Computed values

With PBE, we obtain for FeTe2 (P-3m1) (remark: not the ground state) a magnetic moment per formula unit of 1.14 μB. Calculations on Th2IrAu (#225) with r2SCAN yield a magnetic moment per formula unit of 0.00 μB. Calculations on LiPdF3 (#161) with r2SCAN yield a magnetic moment per formula unit of 0.00 μB. Calculations on MnPd2Cd (#10) with r2SCAN yield a magnetic moment per formula unit of 0.00 μB.